Compound  Symmetry  Functional  Remark  Result
F6MgRh  P-3  DFT-r2SCAN  -  unit cell volume 287.4 Å³; number of formula units Z 3
AgIr2Rh3  P3m1  PET-OMat-S (machine-learned potential)  -  unit cell volume (Z = 1) 88.78 Å³
Ag2LiP2Y  P-3m1  MACE-MPA-0 (machine-learned potential)  -  unit cell volume 106.4 Å³; number of formula units Z 1
AsKMgO4  C2  DFT-HSE06  -  unit cell volume 248.8 Å³; number of formula units Z 2; volume per atom 17.77 Å³
BaGeO2S  P4/mmm  MACE-MPA-0 (machine-learned potential)  -  unit cell volume 84.54 Å³; number of atoms in the cell 5
F6Mn2Pb  P-31m  r2SCAN+U  -  unit cell volume 139.8 Å³; number of formula units Z 1; volume per atom 15.53 Å³
Pb2Pd  I4/mcm  DFT-PBE  -  unit cell volume (Z = 4) 291.8 Å³; volume per atom 24.32 Å³
sillenite-type Bi12GeO20  -  DFT-r2SCAN  -  unit cell volume (66 atoms) 1059 Å³
Al2As3Ga  P3m1  DFT-r2SCAN  -  unit cell volume (6 atoms) 137.1 Å³; volume per atom 22.85 Å³
F6LiRuSr  P312  DFT-r2SCAN  -  unit cell volume (9 atoms) 126.2 Å³
Zr2Ag3  P4/nmm  PET-MAD-S 1.6 (machine-learned potential)  -  unit cell volume 193.7 Å³; number of atoms in the cell 10; volume per atom 19.37 Å³
MgHg3Se4  I-42m  r2SCAN+rVV10  -  unit cell volume 451.2 Å³; number of formula units Z 2
Y3Ru2Ga9  Immm  DFT-r2SCAN  -  unit cell volume (Z = 2) 493.1 Å³
AsCaN4P  Cc  DFT-r2SCAN  -  unit cell volume (Z = 4) 353.7 Å³
AsCa2Mg2P2SbSr2  Cm  DFT-PBEsol  -  unit cell volume 519.4 Å³; number of formula units Z 2; volume per atom 25.97 Å³
MoO10V2W  P-4  LAK  doubtful  unit cell volume (14 atoms) 193.2 Å³
Sr3GeO5  P63mc  DFT-r2SCAN  -  unit cell volume 299.7 Å³; number of formula units Z 2
AsCaLi2P  I4mm  DFT-r2SCAN  -  unit cell volume (10 atoms) 180.3 Å³
Cd7HgI40Rb24  I-4m2  HSEsol  -  unit cell volume 6264 Å³; number of atoms in the cell 144
Bi2Te3  P-3m1  GFN1-xTB (tight binding)  -  unit cell volume (Z = 1) 150.6 Å³; volume per atom 30.11 Å³
AgCoO2  P6_3/mmc  DFT-r2SCAN  -  unit cell volume 173.9 Å³; number of formula units Z 4
Ti8C4H  R-3m  DFT-r2SCAN  -  unit cell volume (hexagonal axes, Z = 3) 481.3 Å³; volume per atom 12.34 Å³
Gd6O12Os  R-3  DFT-r2SCAN  -  unit cell volume (hexagonal axes, Z = 3) 802.0 Å³
Cd4MgSe5  R-3m  DFT-HSE06  -  unit cell volume (hexagonal axes) 675.0 Å³; number of formula units Z 3
NpAsTe  P21/m  r2SCAN+rVV10  -  unit cell volume 156.2 Å³; number of formula units Z 2; volume per atom 26.04 Å³
CCa2F2N2  P-3m1  r2SCAN+rVV10  -  unit cell volume 97.65 Å³; number of formula units Z 1
InLa2Ru6Si3  Pmm2  DFT-PBEsol  -  unit cell volume 208.1 Å³; number of atoms in the cell 12
omega-phase Nb  -  DFT-r2SCAN  -  unit cell volume (3 atoms) 55.14 Å³
Cu2DyP2  P-3m1  DFT-r2SCAN  -  unit cell volume 83.65 Å³; number of atoms in the cell 5
Mg27PoSe26  Fm-3m  DFT-r2SCAN  -  unit cell volume (Z = 4) 4493 Å³; volume per atom 20.80 Å³
Al4Cu4S7Te  P1  SCAN  -  unit cell volume (48 atoms) 923.0 Å³
ICl  Cm  HSE06+D3(BJ)  -  unit cell volume 290.1 Å³; number of formula units Z 4